Simulation summary

Mg0.25Zn0.75TiO3 in R-3, rhombohedral, random solid solution by HSE06 -> calculated Eg (with SOC) 4.82 eV, calculated minimum direct band gap 4.88 eV, calculated band gap bowing parameter 0.50 eV
Cu3MgFe2O8(10-11) in R-3m, rhombohedral, half a plane of O termination above Fe by r2SCAN -> work function Φ 5.72 eV
W2B (001) (I4/mcm)/ZnSiAs2 (100) (I-42d) interface by r2SCAN+rVV10 (remark: this method failed a lab check: work of separation) -> work of separation 2.91 J/m^2
Ti6BAs2 in P-62m, hexagonal by r2SCAN -> formation energy from the elements -0.88 eV atom⁻¹